Simulation summary

formula & space group & case & functional & remark & result \\
\hline
amorphous Mg0.9Sr0.1O1 on GaN & - & - & dielectric-dependent PBE0 & a learned potential made the glass & calculated band-gap energy of the gate insulator 5.473 eV \\
calcium germanide (Ca$_{5}$Ge$_{3}$) & I4/mcm & - & r2SCAN & - & magnetic moment 0.0 μ_B/atom \\
La$_{23}$Mg$_{4}$Rh$_{7}$ intermetallic & P6$_{3}$mc & - & r2SCAN & - & μ$_{0M}$ 0.013 T; spin polarization of the density of states at the Fermi level -1 % \\
CsI2 & C2/m & - & r2SCAN+rVV10 & - & average Bader charge of Cs 0.83 e; average Bader charge of I -0.41 e \\
Ti$_{3}$V$_{3}$C$_{4}$Si$_{2}$ & P3m1 & - & PBEsol & - & elastic stiffness coefficient c$_{33}$ 382.5 GPa; elastic stiffness coefficient c$_{44}$ 189.1 GPa; ν$_{H}$ 0.215; speed of sound (longitudinal, polycrystalline) 9.114 km s⁻¹; v$_{t}$ (polycrystal) 5.491 km s⁻¹; elastic-constant Debye temperature T$_{D}$ 814.0 K \\
tetragonal sodium thioantimonate & P-42$_{1}$c & - & r2SCAN & - & elastic modulus c$_{11}$ 46.7 GPa; elastic modulus c$_{12}$ 8.1 GPa; elastic modulus c$_{13}$ 16.6 GPa; elastic modulus c$_{33}$ 33.4 GPa; elastic modulus c$_{44}$ 4.7 GPa; elastic modulus c$_{66}$ 11.7 GPa \\
CdY intermetallic & Pm-3m & - & PET-MAD-S 1.6 (machine-learned potential) & - & Hill shear modulus 31.34 GPa; VRH-averaged elastic modulus E 81.02 GPa; elastic stiffness coefficient c$_{11}$ 89.81 GPa; elastic stiffness coefficient c$_{12}$ 52.77 GPa; elastic stiffness coefficient c$_{44}$ 44.57 GPa; ν$_{H}$ 0.293 \\
HgCdAsBr & Pmma & - & r2SCAN+rVV10 & - & magnetic moment 0.0 μ_B/atom \\
amorphous (Al$_{2}$O$_{3}$)$_{0.446}$(K$_{2}$O)$_{0.207}$(SiO$_{2}$)$_{0.264}$(SrO)$_{0.083}$ & - & - & r2SCAN+rVV10 & a learned potential made the glass & κ$_{min}$ (Cahill-Pohl, 300 K) 0.93 W/(m·K); Cahill–Pohl κ$_{min}$ in the high-temperature limit 1.0 W/(m·K); P-wave velocity V$_{P}$ 5.34 km s⁻¹; transverse acoustic velocity 3.06 km s⁻¹ \\
tantalum hafnium indium carbide (TaHfInC) & P-3m1 & keeping the TaNbInC lattice & LDA & - & density of states within about 0.2 eV of the Fermi energy 0.270 states/eV per atom \\
YAgAu & I4mm & - & r2SCAN & - & unscreened free-carrier plasma energy ħω_p 4.66 eV; smallest eigenvalue of the unscreened plasma frequency tensor 4.60 eV; lowest plasmon excitation energy 10.81 eV; solar absorptance α$_{s}$ (opaque) 48 %; VLT (10 nm film) 25 %; spectral extent of optical hyperbolicity 0.00 eV \\
InGa6P5As2 & R3m & -2.25% uniaxial strain along [11-20], other dimensions held & HSE06 & - & minimum optical phonon frequency ω$_{min}$ at the Γ point (imaginary modes negative) 36.70 cm^-1 \\
V4AuGeN2 & P-6m2 & - & r2SCAN & - & average volume per atom 12 Å^3/atom \\
Al$_{4}$P$_{2}$AsSb & R3m & - & AK13 & - & average high-frequency dielectric constant 7.401; polarization-averaged long-wavelength refractive index 2.720 \\
LiMgAsO$_{4}$ & Pnma & - & r2SCAN & - & modulus of elasticity in shear 57.9 GPa; Young's modulus (Y) 142 GPa; Poisson's coefficient ν 0.23; ρ$_{calc}$ 3.75 g/cm3; bulk modulus of elasticity 87.9 GPa; A$_{U}$ 0.18 \\
strontium bismuth tin sulfide (SrBi$_{2}$SnS$_{6}$) & R3 & (10-11)-oriented surface, terminated by half a plane of S over Bi, S and S, from the bulk band edges & HSE06 & - & E$_{vac}$ − E$_{VBM}$ 6.0 eV \\
scandium indium telluride (ScInTe$_{3}$) & R3m & - & rev-vdW-DF2 & - & enthalpy of formation -0.7 eV/atom \\
sodium manganese vanadium selenide (Na$_{2}$Mn$_{2}$VSe$_{6}$) & C2/m & - & r2SCAN & - & orbital-resolved DOS at E$_{F}$ for Mn 3d (eV⁻¹ per Mn atom) 0.064; orbital-resolved DOS at E$_{F}$ for V 3d (eV⁻¹ per V atom) 0.76; orbital-resolved DOS at E$_{F}$ for Se 4p (eV⁻¹ per Se atom) 0.14 \\
Zr$_{5}$Ge$_{2}$As & I4/mcm & - & r2SCAN & - & unscreened free-carrier plasma energy ħω_p 2.62 eV; smallest eigenvalue of the unscreened plasma frequency tensor 1.84 eV; lowest plasmon excitation energy 17.72 eV; solar absorptance α$_{s}$ (opaque) 48 %; VLT (10 nm film) 29 %; spectral extent of optical hyperbolicity 0.00 eV \\
tungsten silicide (WSi) & P2$_{1}$3 & - & r2SCAN & - & ρ$_{calc}$ 12.26 g/cm3; decomposition energy ΔE$_{d}$ (compound minus competing phases) 78 meV per atom; cohesive energy E$_{c}$ 6.48 eV/atom; electronic density of states at the Fermi level N(E$_{F}$) 0.52 per eV per atom \\
NiCO$_{5}$ & P1 & 2D slab, 2-layer slab & r2SCAN+rVV10 & - & cleavage energy 0.4 J m-2 \\
iridium germanide (Ir$_{2}$Ge$_{5}$) & C2/c & - & r2SCAN & - & average volume per atom 17 Å^3/atom \\
Cu$_{24}$Ti$_{3}$IrMo$_{4}$Se$_{32}$ & Cm & - & r2SCAN & - & ρ$_{calc}$ 5.58 g/cm3; decomposition energy ΔE$_{d}$ (compound minus competing phases) 28 meV per atom; cohesive energy E$_{c}$ 3.87 eV/atom; electronic density of states at the Fermi level N(E$_{F}$) 0.21 per eV per atom \\
Mg$_{8}$In$_{5}$Sn intermetallic & I-4 & - & r2SCAN & - & C$_{abs}$/V of a small sphere in water (400–700 nm) 7.2 μm²/μm³; C$_{abs}$/V of a small sphere in water (700–1350 nm) 1.8 μm²/μm³ \\
C$_{10}$H$_{14}$O$_{4}$ & C2 & - & r2SCAN+rVV10 & - & enthalpy of formation -0.3 eV/atom \\
LaSc$_{2}$Ir$_{9}$ intermetallic & R-3m & - & HSE06 & - & calculated VBM–CBM gap 0.0 eV \\
Ti3Te4 & P63/m & - & LDA & - & enthalpy of formation -0.8 eV/atom \\
Sc$_{2}$ZrIr$_{3}$ intermetallic & P4/mmm & - & r2SCAN & - & Drude plasma energy ħΩ_p 4.94 eV; r.m.s. Fermi speed 6.32 ×10⁵ m/s; product of resistivity and mean free path 13.7 ×10⁻¹⁶ Ω m²; minimum unscreened plasma frequency 3.22 eV; maximum plasma energy ħω_p 7.25 eV; product of bulk resistivity and mean free path (ρ$_{0λ}$) along the optimal axis 7.05 ×10⁻¹⁶ Ω m² \\
PtSe$_{2}$/WS$_{2}$ heterobilayer & - & - & HSE06 with r2SCAN's spin-orbit shift & - & calculated E$_{g}$(WS$_{2}$) 2.044 eV; calculated E$_{g}$(PtSe$_{2}$) 1.741 eV \\
CeAg2RbCl8 & P-1, no. 2 & - & HSE06 & - & calculated min. direct gap 0.43 eV \\
trivanadium heptoxide & C2/c & - & r2SCAN+U and HSE06 & - & frequency of the highest polar LO mode 1101 cm^-1 \\
ordered Hf$_{0.5}$Ti$_{0.5}$(210) surface & Pm-3m & - & PBEsol & - & surface energy σ 1.9 J m-2 \\